First-principles data

[r2SCAN, from the Fermi surface] Ge₃Se₄ (R-3m, no. 166): mean plasma frequency in r2SCAN = 3.42 eV